| Formula | Symmetry | Method | Result |
|---|---|---|---|
| NaBeN | P63/mmc | DFT-HSE06 | theoretical electronic band gap 2.28 eV |
| Sn2GaInBa3 | Imm2 | DFT-r2SCAN | NN In–Ga separation 2.61 Å; NN Ga–Sn separation 2.78 Å; NN In–Sn separation 2.89 Å; NN Ba–Ga separation 3.57 Å; NN Ba–Sn separation 3.63 Å; NN Ba–In separation 3.69 Å |